We ran r²SCAN on Hf2IrGe [Cmc21] and found that its cell volume V (Z = 8) is 589.8 Å³.
When C18H20N8O2Pt [P-1] is calculated with r2SCAN+rVV10, the volume of the unit cell is 463.5 Å³, the number of formula units Z is 1 and the volume per atom is 9.460 Å³.